At the PBEsol level, TiNbAlC [P63mc] (remark: without LO-TO splitting) shows a highest-frequency Γ mode without LO–TO splitting of 660 1/cm.

According to r2SCAN, Cs<sub>2</sub>ThN<sub>6</sub>O<sub>18</sub> [P2<sub>1</sub>/c] has a phonon cut-off frequency ν<sub>max</sub> of 1595 1/cm, a highest zone-center longitudinal optical phonon frequency of 1591 1/cm, a mean phonon frequency of 534 1/cm, a Debye temp. (from avg. phonon frequency) of 1024 K, a largest gap in the phonon spectrum of 461 1/cm and a zero-point energy of 99.2 meV/atom.

According to PBEsol, the (100) Pd<sub>2</sub>HfSi<sub>2</sub> surface [I4/mmm] (film 7.8 angstroms in thickness) has an electronic density of states near the Fermi level (within about 0.2 eV) of 0.693 states/eV per atom.

According to r2SCAN+U, CrPdSbO<sub>6</sub> [P4<sub>2</sub>nm] (at a temperature of 600 K) has a 50% thermal conductivity accumulation frequency of 104 1/cm and a 90% thermal conductivity accumulation frequency of 220 1/cm.

At the LDA level, C<sub>2</sub>H<sub>4</sub>N<sub>2</sub>S<sub>2</sub> [P2<sub>1</sub>/c] (remark: doubtful) shows a hole effective mass (harmonic mean over directions) of 1.606 m_e.

At the r2SCAN level, SnLa<sub>3</sub>O<sub>6</sub> [R-3] shows a conduction-band effective mass parallel to the ab plane of 13 m_e and an electron effective mass m<sub>e</sub>* along the c direction of 1.9 m_e.

According to r2SCAN, CdLi<sub>2</sub>I<sub>4</sub> [Cmmm] has a lowest optical phonon frequency at Γ (imaginary shown as negative) of 44.02 1/cm, an orientationally averaged electronic relative permittivity ε<sub>r</sub>,∞ of 4.168 and an isotropically averaged refractive index n(λ → ∞) of 2.042.

At the TASK level, a substitutional Ca impurity at the Mg site (site 1 of 2) in VMg<sub>3</sub>O<sub>4</sub> [Cmmm] (site fraction 1/12) shows a total spin magnetic moment of the cell of 0.000 μB and a maximum spin magnetic moment on a single atom of 2.678 μB.

At the strained cells' levels (r2SCAN, without spin-orbit coupling) level, SnGeTe<sub>2</sub> [R3m] shows a deformation potential constant for holes of 2.9 eV.

At the r2SCAN level, IrPtAgO<sub>6</sub> [P-31c] (at a temperature of 600 K) shows a phonon frequency below which 50% of the heat is carried for a grain size of 100 nm of 70 1/cm and a phonon frequency below which 90% of the heat is carried for a grain size of 100 nm of 157 1/cm.

According to HSE06, Au<sub>2</sub>GeTe [R-3m] has a computed band gap including spin-orbit coupling of 0.00 eV.

At the r2SCAN+rVV10 level, Ag<sub>2</sub>TeSe [Cm] shows an Ag 4d partial density of states at the Fermi level per eV per Ag atom of 0.056, a Te 5s partial density of states at the Fermi level per eV per Te atom of 0.011, a Te 5p partial density of states at the Fermi level per eV per Te atom of 0.35 and a Se 4p partial density of states at the Fermi level per eV per Se atom of 0.24.

According to PBEsol, the (30-1) Ga<sub>2</sub>Ti<sub>5</sub> surface [P2<sub>1</sub>/m] has a specific surface energy of 2.07 J m-2.

At the r2SCAN+rVV10 shifted to the HSE06 gap level, MgLiBrCl<sub>2</sub> [P2<sub>1</sub>/m] shows a photon energy at which the direct absorption coefficient reaches 1 μm⁻¹ of 6.36 eV, a computed offset of the absorption onset above the band gap of 0.07 eV, a photon energy at which the direct absorption coefficient reaches 10 μm⁻¹ of 7.01 eV, an α at 589 nm (direct transitions only) of 0.00 per μm and a theoretical maximum power conversion efficiency of a 0.5 μm thick solar cell from direct absorption of 0.0 %.

At the r2SCAN level, Cu2Au3 [C2/m] shows an enthalpy of formation of -0.03 eV/atom.

At the r2SCAN level, NaMnC<sub>3</sub>N<sub>3</sub> [R-3] shows a mean Bader basin volume V<sub>Bader</sub> of Na of 9.3 Å³, a mean Bader basin volume V<sub>Bader</sub> of Mn of 8.9 Å³, a mean Bader basin volume V<sub>Bader</sub> of C of 11.3 Å³ and a mean Bader basin volume V<sub>Bader</sub> of N of 20.1 Å³.